Calculated properties

When Ag2GaAlTe4 (I-4) is calculated with r2SCAN + SOC, the r2SCAN band gap with spin-orbit coupling is 1.05 eV. We ran B3LYP+SOC on Ag4TiTe4 (No. 121) and found that its volume per atom is 32.1 Å³ per atom. When RbMg2Zn2P3 (R-3m) is calculated with DFT-r2SCAN, the effective hole mass parallel to the ab plane is 0.71 mₑ and the c-axis hole effective mass is 3.3 mₑ. When GdCu2Si2 (No. 139) is calculated with DFT-r2SCAN, the mean Gd Bader volume is 16.7 Å3, the mean Cu Bader volume is 13.9 Å3 and the mean Si Bader volume is 17.2 Å3. We ran DFT-HSE06 on Se substituting for Ga (site 2 of 2) in monoclinic Ga2S3 (Cc) (25% Se) and found that its calculated widest gap in the density of states around E_F is 2.221 eV and its calculated occupied-unoccupied gap is 0.000 eV. Measurements on undoped Ga2S3 (Cc) find a band gap of 3.2 eV. When CoTeO4 (No. 14) is calculated with r2SCAN+U, the net spin moment is 0.00 μ_B/atom. We ran DFT-r2SCAN on the NiRhB (001) surface (No. 12) (no spin) and found that its surface energy γ is 2.36 J m-2. We ran DFT-HSE06 on Ba on Hf's site next to Sc on Hf's site in monoclinic HfO2 (P21/c) (remark: the host may rearrange around Ba_Hf–Sc_Hf(-1)) and found that its metastable transition level ε(-1/-2) measured from the VBM is 2.12 eV and its metastable transition level ε(-1/-2) measured down from the CBM is 3.57 eV. When YC (C2/m) is calculated with r2SCAN with the coupling to phonons, the r2SCAN Sommerfeld coefficient is 2.85 mJ/(mol K²). We ran DFT-r2SCAN on the bcc cesium (211) surface (terminated by Cs over Cs) and found that its directionally averaged tensile surface stress is 0.0 N/m. When Mg6Ge2Si (No. 71) (at 600 K) is calculated with DFT-r2SCAN, the phononic part of the thermal conductivity is 3.3 W/mK, the monoisotopic lattice thermal conductivity is 3.4 W/mK, the κ_L at 100 nm grain size is 2.7 W/mK, the lattice thermal diffusivity (D_lat) is 1.8 mm²/s, the volumetric heat capacity at constant volume is 1.89 MJ/(m³ K) and the C_v-weighted anharmonic phonon linewidth as % of frequency is 2.8. We ran r2SCAN+rVV10 on K2BeC6H3 (P-3c1) and found that its volume per atom is 12.7 Å³ per atom.